Computed values

Fd-3m MgCu2(111) on Fm-3m Cu(111) by r2SCAN+rVV10 → work of interfacial separation 3.36 J m⁻², smallest cross-interface atomic separation 2.47 Å, V_CPD -0.442 eV
Ba3Ag4In4 (#71) by DFT-r2SCAN → real part of the dielectric function at 633 nm -10, imaginary part of the dielectric constant at a wavelength of 633 nm 8.2
LaCu2InO4 (#164) by DFT-r2SCAN → Cu–O nearest-neighbor distance 1.80 Å, In–O nearest-neighbor distance 2.27 Å, La–O nearest-neighbor distance 2.38 Å
ScZr9Al2 (#123) by DFT-r2SCAN → resistivity × MFP, worst axis 27.5 ×10⁻¹⁶ Ω m²
Ti4Cu3Ni3 (#65), superlattice with a 1 + 1 repeat by MACE-MPA-0 (machine-learned potential) → bulk modulus B0 134 GPa
HfGa4Al (#11) by DFT-r2SCAN → electric field gradient Vzz at Hf -4.91 ×10²¹ V/m², asymmetry parameter η of the Hf EFG tensor 0.63, modulus of the hafnium nuclear quadrupole coupling e²Qq/h 400 MHz, highest ν_NQR(Hf) 82.2 MHz, electric field gradient Vzz at Al 2.81 ×10²¹ V/m², asymmetry parameter η of the Al EFG tensor 0.97
Y6Bi3Sb2Se (#12) by r2SCAN+rVV10 → volume per atom 29.4 Å3/atom
Cd6TiO8 (#225) by DFT-r2SCAN → hole conductivity effective mass (directional harmonic mean) 0.890 m_e
Li4Ca3Mn2N6 (#12) by DFT-r2SCAN → energy above the convex hull 35 meV/atom, cohesive energy 4.02 eV/atom, density 3.33 g/cc
GeSeF (#12) by DFT-HSE06 → calculated energy band gap 2.45 eV
film of VTc(110) on Ta2Te3(20-1) by r2SCAN+rVV10 → work of interfacial separation 1.69 J m⁻², smallest cross-interface atomic separation 2.62 Å, V_CPD -0.153 eV
AlCr2VO6 (#146) by DFT-HSE06 → ε∞ 4.76, refractive index n 2.18, birefringence Δn 0.014, sub-gap reflectivity R 0.138, electronic polarizability volume 12.6 Å³ per formula unit